formula & space group & method & result \\
\hline
HfScNi₄Si₄ & Cmmm, orthorhombic & PET-OMAD-S (machine-learned potential) & volume of the conventional unit cell 267.8 Å³; number of formula units Z 2 \\
alpha-zinc phosphide & - & PET-OMat-S+D3(BJ) (machine-learned potential) & unit-cell volume (40 atoms) 718.9 Å³; volume per atom 17.97 Å³ \\
La3Ni4InGa & Cm & PET-OMat-S (machine-learned potential) & unit cell volume (18 atoms) 372.6 Å³; volume per atom 20.70 Å³ \\
double perovskite barium manganese tungstate & Fm-3m, cubic & PET-OMat-S+D3(BJ) (machine-learned potential) & cell volume (40 atoms) 568.3 Å³ \\